Computed values

I6 Ni1 Tc1 (P-31m, #162) by r2SCAN+U+rVV10 shifted to the HSE06 gap -> calculated onset above band gap 0.28 eV, onset of direct absorption at 10 per μm 2.02 eV, direct absorption at 589 nm 21 per μm, efficiency of an ideal solar cell 0.5 μm thick by direct absorption 21.7 %
Ba1 F8 Hg2 (I422, #97) by r2SCAN shifted to the HSE06 gap -> calculated onset above band gap 0.03 eV, direct absorption at 589 nm 0.00 per μm, efficiency of an ideal solar cell 0.5 μm thick by direct absorption 3.0 %